{"compound": "TaMoC2", "space_group": "P-3m1", "system": "on the lattice of TaNbC2", "method": "LDA", "remark": "without LO-TO splitting", "top optical phonon [cm⁻¹]": 637}